Calculated properties

compound & space group & case & theory & remark & result \\
\hline
zirconium tin sulfide (ZrSnS$_{3}$) & Pnma & S self-interstitial (S$_{i}$) & r2SCAN+rVV10 with HSE06 band edges & further charges may be stable & zero phonon line (hole capture at charge -2) 0.91 eV; relaxation energy (hole capture at charge -2) 0.39 eV; mean phonon energy (hole capture at charge -2) 23 meV; lower bound on the Huang Rhys factor (hole capture at charge -2) 16.6; classical barrier to nonradiative capture (hole capture at charge -2) 0.18 eV; emission peak if radiative (hole capture at charge -2) 0.52 eV \\
SiSeS & P2$_{1}$/c & P replacing Si (P$_{Si}$) & r2SCAN+rVV10 with HSE06 band edges & - & zero phonon line (hole capture at charge 0) 1.92 eV; relaxation energy (hole capture at charge 0) 0.87 eV; mean phonon energy (hole capture at charge 0) 28 meV; lower bound on the Huang Rhys factor (hole capture at charge 0) 31.0; classical barrier to nonradiative capture (hole capture at charge 0) 0.31 eV; emission peak if radiative (hole capture at charge 0) 1.04 eV \\